Computed values

HSE03 gives LaMn2Ge2N (Cmmm) (-1% biaxial strain in the (001) plane) a net magnetization of 0.0 Bohr magnetons per atom.
DFT-r2SCAN predicts that RuCuZn₆ (Cmmm) has a reflectance at 450 nm of 50 %, a reflectance at 550 nm of 48 %, a reflectance at 633 nm of 54 % and a reflectance at 650 nm of 54 %.
HSE06 with spin–orbit coupling predicts that electrons in Ca5P8 (C2/m) has a Seebeck coefficient at 900 K and a carrier concentration of 1e+18 cm⁻³ of -676 μV K⁻¹, a Seebeck coefficient at 900 K and a carrier concentration of 1e+19 cm⁻³ of -478 μV K⁻¹, a Seebeck coefficient at 900 K and a carrier concentration of 1e+20 cm⁻³ of -281 μV K⁻¹ and a Seebeck coefficient at 900 K and a carrier concentration of 1e+21 cm⁻³ of -100 μV K⁻¹.
r2SCAN+rVV10 shifted to the HSE06 gap predicts that K₃SmTb₂Te₆ (C2/m) has a refractive index n for 589 nm light polarised normal to (001) of 2.59, a refractive index n along [010] at λ = 589 nm of 2.92 and a refractive index na at 589 nm of 2.92.